Simulation summary

DFT (r2SCAN) run on La2Ru3Ir [R-3m] finished: energy above the ground-state hull = 57 meV per atom, cohesive energy (E_coh) = 5.94 eV/atom, DOS(EF) = 0.96 per eV per atom, unrenormalized Sommerfeld coefficient γ0 = 13.62 mJ/(mol K²), crystallographic density Dx = 11.32 g/cc, SOC-corrected formation energy = -0.295 eV/atom
DFT (r2SCAN) run on CaMg₅ [No. 65] finished: energy above the ground-state hull = 57 meV per atom, cohesive energy (E_coh) = 1.78 eV/atom, DOS(EF) = 0.54 per eV per atom, unrenormalized Sommerfeld coefficient γ0 = 7.62 mJ/(mol K²), crystallographic density Dx = 1.76 g/cc